Calculated properties

MACE-MPA-0 (machine-learned potential) run on SrPbHfZrO6 (R3m, #160) finished: cell volume V (hexagonal axes) = 443.3 Å³, number of formula units Z = 3, volume per atom = 14.78 Å³
SevenNet-l3i5+D3(BJ) (machine-learned potential) run on Ca2ScBiO6 (P21/c) finished: cell volume V (20 atoms) = 260.0 Å³, volume per atom = 13.00 Å³
r²SCAN run on Sr2CaAg6 (P6/mmm, #191) finished: cell volume V (9 atoms) = 230.9 Å³
r²SCAN run on Fe2Ge (P-62m, #189) finished: cell volume V = 112.5 Å³, number of formula units Z = 3
MACE-MPA-0 (machine-learned potential) run on scandium phosphate (I-4, #82) finished: cell volume V (12 atoms) = 263.5 Å³
r²SCAN run on SrGaOsO5 (C2/c, #15) finished: cell volume V = 418.2 Å³, number of formula units Z = 4
r2SCAN+D3(BJ) run on C2H10N2O5 (P21212) finished: cell volume V (Z = 2) = 298.8 Å³
r2SCANh run on Ru2Ge3 (P-4c2, #116) finished: cell volume V = 301.6 Å³, number of atoms in the cell = 20
DFT-LDA run on cubic KTO finished: cell volume V (Z = 1) = 61.49 Å³
OFR2 run on Sr2Ca (I4/mmm) finished: cell volume V = 297.7 Å³, number of formula units Z = 2
PET-OMat-S (machine-learned potential) run on Co2Ag2Ru (I4mm, #107) finished: cell volume V (10 atoms) = 142.0 Å³
r²SCAN run on TiW3 (Immm, #71) finished: cell volume V (Z = 2) = 126.7 Å³, volume per atom = 15.84 Å³
r2SCAN+rVV10 run on barium hexafluoroplumbate (C2/m, #12) finished: cell volume V = 944.6 Å³, number of formula units Z = 8
BLYP run on Pb2SeTe (R-3m, #166) finished: cell volume V (hexagonal axes, 12 atoms) = 425.6 Å³, volume per atom = 35.47 Å³
r²SCAN run on RbAg3Zn4F12 (Im-3, #204) finished: cell volume V = 510.8 Å³, number of formula units Z = 2
GGA-PBEsol run on LaAg5 (F-43m, #216) finished: cell volume V (Z = 4) = 472.5 Å³, volume per atom = 19.69 Å³